V$_2$MoRu [Fm$\bar{3}$m]
functional: optB86b-vdW
volume of the conventional unit cell: 219.4 Å³
number of atoms in the cell: 16

Hf$_4$N [Cmmm]
functional: MACE-MPA-0 (machine-learned potential)
conventional cell volume: 185.6 Å³
number of atoms in the cell: 10

CsLaS2 [R3m]
functional: DFT (PBEsol)
unit cell volume (hexagonal axes): 378.6 Å³
number of formula units Z: 3

lanthanum lutetium oxide [R$\bar{3}$c]
functional: SevenNet-0+D3(BJ) (machine-learned potential)
unit cell volume (hexagonal axes): 435.9 Å³
number of formula units Z: 6

lutetium sesquiselenide [Immm]
functional: DFT (PBEsol)
unit cell volume: 263.6 Å³
number of atoms in the cell: 10

sodium monoxide [Pn$\bar{3}$m]
functional: RPBE
cell volume (6 atoms): 134.0 Å³

Ti$_2$PdPtGe$_2$ [P$\bar{4}$m2]
functional: hybrid DFT (HSE06)
cell volume V: 103.5 Å³
number of formula units Z: 1

Mg$_3$ScAg$_4$ [P4/mmm]
functional: DFT (r2SCAN)
conventional cell volume (Z = 1): 148.6 Å³

FePd$_2$Au$_2$ [I4/mmm]
functional: DFT (r2SCAN)
unit cell volume: 156.1 Å³
number of atoms in the cell: 10

α-tungstia [P4/nmm]
functional: PET-OMat-S (machine-learned potential)
cell volume: 114.8 Å³
number of formula units Z: 2

ZnHg$_3$W$_2$O$_8$ [P1]
functional: MACE-MPA-0+D3(BJ) (machine-learned potential)
unit cell volume: 225.6 Å³
number of atoms in the cell: 14
volume per atom: 16.11 Å³

Zr$_2$GeSi$_3$ [C2]
functional: DFT (PBEsol)
unit cell volume: 198.7 Å³
number of atoms in the cell: 12
volume per atom: 16.56 Å³

ZrO2 [Pca21]
functional: SevenNet-l3i5+D3(BJ) (machine-learned potential)
unit cell volume (Z = 4): 139.2 Å³

Cs$_2$LiBiCl$_6$ [P4/mmm]
functional: DFT (PBE)
unit cell volume (10 atoms): 333.4 Å³
volume per atom: 33.34 Å³

InGa2NAs2 [P3m1]
functional: DFT-LDA
unit-cell volume: 118.8 Å³
number of atoms in the cell: 6

Hf$_5$Co$_3$ [P6$_3$/mcm]
functional: DFT (r2SCAN)
volume of the unit cell: 273.6 Å³
number of atoms in the cell: 16